Simulation summary

1. Ag2HgGeSe3Te (Cm, monoclinic): DFT (LDA) unit cell volume 429.6 Å³, number of formula units Z 2
2. Mn2TlSb2 (Iba2): DFT-PBE unit cell volume (20 atoms) 500.2 Å³
3. lithium tetraiodogallate (LiGaI4) (P2_1/c, monoclinic): r²SCAN+rVV10 cell volume (24 atoms) 861.6 Å³
4. KGeBrCl2 (Pnma, orthorhombic): r²SCAN+rVV10 cell volume (Z = 4) 575.2 Å³, volume per atom 28.76 Å³
5. Ta2NbW6Os (P4/mmm, tetragonal): DFT-r2SCAN unit cell volume 162.8 Å³, number of atoms in the cell 10, volume per atom 16.28 Å³
6. MgAlB2C2 (Pmm2, orthorhombic): DFT-PBEsol unit-cell volume 63.31 Å³, number of atoms in the cell 6, volume per atom 10.55 Å³
7. In2AlGa3As4Sb2 (Cm, monoclinic): DFT (LDA) volume of the conventional unit cell (Z = 2) 623.2 Å³
8. La5OsS3Cl (R3m, rhombohedral): DFT-r2SCAN unit-cell volume (hexagonal axes, Z = 3) 798.3 Å³
9. Hf3Zr3C2P2 (Cm): DFT-r2SCAN volume of the conventional unit cell 325.2 Å³, number of formula units Z 2
10. MnCoPtNi (Pmmm): DFT-PBEsol unit cell volume 47.45 Å³, number of formula units Z 1, volume per atom 11.86 Å³
11. BiCr2TaO8 (Cmmm, orthorhombic): r²SCAN+U cell volume (24 atoms) 271.7 Å³, volume per atom 11.32 Å³
12. aluminum tungstate (Al2W3O12) (Pbcn, orthorhombic): vdW-DF3-opt2 unit cell volume 1055 Å³, number of atoms in the cell 68, volume per atom 15.51 Å³
13. Mg3SSe2 (Immm, orthorhombic): TM cell volume (Z = 2) 229.8 Å³
14. TaNbC2 (C2/m): MACE-MPA-0 (machine-learned potential) unit cell volume 271.7 Å³, number of formula units Z 6, volume per atom 11.32 Å³
15. bismuth stannate (Bi2Sn2O7) (P4_12_12, tetragonal): DFT-r2SCAN cell volume (Z = 4) 609.4 Å³
16. Ba2In7Ge (P-4m2, tetragonal): DFT-r2SCAN volume of the unit cell (Z = 1) 296.4 Å³
17. Sr3ZnON2 (P4/mmm, tetragonal): DFT-r2SCAN unit-cell volume (Z = 1) 128.9 Å³
18. fcc titanium: DFT-PBEsol conventional cell volume 66.67 Å³, number of atoms in the cell 4, volume per atom 16.67 Å³
19. NH4SnCl3 (Pnma, orthorhombic): r²SCAN+rVV10 volume of the conventional unit cell (36 atoms) 574.9 Å³
20. Al5P3NSb (R3m, rhombohedral): DFT-r2SCAN cell volume (hexagonal axes) 597.8 Å³, number of formula units Z 3, volume per atom 19.93 Å³
21. Al4PAs2Sb (P-4m2, tetragonal): WC unit-cell volume (8 atoms) 191.9 Å³
22. YNbAs2Cl2 (P-6m2, hexagonal): PBE+D3(BJ) conventional cell volume (Z = 1) 126.6 Å³
23. TlO3Cl (R3m, rhombohedral): BEEF-vdW (remark: doubtful: it relaxed to a cell whose proportions differ from the given one's by over 8%) unit cell volume (hexagonal axes) 301.2 Å³, number of atoms in the cell 15
24. Li3NpPu2S6 (C2/m, monoclinic): DFT-r2SCAN unit cell volume 519.1 Å³, number of atoms in the cell 24
25. FrInTe2 (P6_3/mmc, hexagonal): r²SCAN+SOC unit cell volume 310.7 Å³, number of atoms in the cell 8
26. HfTaTi2O8 (Pmmm, orthorhombic): DFT-r2SCAN cell volume V 136.7 Å³, number of formula units Z 1, volume per atom 11.39 Å³
27. karelianite (vanadium sesquioxide): BEEF-vdW unit cell volume (hexagonal axes) 308.9 Å³, number of atoms in the cell 30
28. Ga7N3Sb3As (P1): DFT-PBEsol cell volume V 262.0 Å³, number of formula units Z 1
29. NbRh2Al3 (P4/mmm): optB86b-vdW cell volume 86.68 Å³, number of formula units Z 1
30. K3ReO4 (I-42m): DFT-r2SCAN unit cell volume 295.4 Å³, number of atoms in the cell 16
31. Y5IrGe2 (Pnma, orthorhombic): DFT-r2SCAN unit cell volume 799.4 Å³, number of atoms in the cell 32
32. Pd2AuZn5 (I4/mmm): DFT-r2SCAN volume of the conventional unit cell 231.8 Å³, number of formula units Z 2